r2SCAN meta-GGA gives La$_{3}$Pt$_{5}$Zn$_{6}$ (space group Pmmn) a states at the Fermi level of 0.54 per eV per atom. r2SCAN+rVV10 predicts that WMoTe$_{3}$Se (space group P3m1) (600 K) has a lattice thermal conductivity (a) of 15 W/(m K), a lattice thermal conductivity (b) of 15 W/(m K) and a lattice thermal conductivity (c) of 0.54 W/(m K). PET-OMAD-S (machine-learned potential) gives Mg$_{4}$PdAg$_{2}$Sn (space group C2/m) a volume of 18 Å³ per atom. HSE06 hybrid DFT predicts that the (11-20) surface of Ba2AuCu (space group R3m) (9.1 Å film) (remark: doubtful: it includes the strain energy of another functional's geometry) has a surface energy of 0.5 J/m². r2SCAN+rVV10 gives a film of TiN(001) on Pd$_{2}$Si(11$\bar{2}$1) a work of separation of 1.86 J/m², a work of adhesion (at most twice the metal's surface energy) of 1.86 J/m², a contact angle of 88 degrees and a spacing of 1.95 Å. r2SCAN meta-GGA gives GeOSe (space group P$\bar{4}$) a calculated band gap of 2.1 eV. r2SCAN+rVV10 predicts that the (010) facet of Sr$_{2}$ZnAsP (space group Cmc2$_{1}$) (Sr-terminated, with P beneath) has a surface energy of 1.0 J/m². vdW-DF-C09 gives NaAlPoTe (space group Ima2) a formation energy of -0.6 eV per atom. r2SCAN+rVV10 gives Y2Ti2O5Te2 (space group I4/mmm) a shear modulus of 35.8 GPa, a Young's modulus of 89.7 GPa, a Poisson ratio of 0.25, a density of 5.14 g/cm³, a hydrostatic bulk modulus of 49.5 GPa and a universal anisotropy index of 2.2. r2SCAN meta-GGA gives Ti$_{4}$ZnC$_{3}$ (space group P6$_{3}$/mmc) a bulk modulus of 171 GPa. r2SCAN+rVV10 predicts that the (102) facet of Zn$_{3}$MnS$_{4}$ (space group I$\bar{4}$2m) has a surface energy of 0.7 J/m². r2SCAN+rVV10 predicts that a film of KLaTe$_{2}$(10$\bar{1}$4) on Ba$_{2}$ZnN$_{2}$(001) has a work of separation of 0.72 J/m², a shortest distance across of 2.19 Å and an interface dipole of 1.89 eV.